First-principles data

formula, space group, theory, result
Zr4IrGa, "P4/mcc, tetragonal", DFT-r2SCAN, log moment slope with log volume 12.5
La2ZnIn2, "C2/m, monoclinic", DFT-r2SCAN, log moment slope with log volume -0.14; hydrostatic bulk modulus 53.4 GPa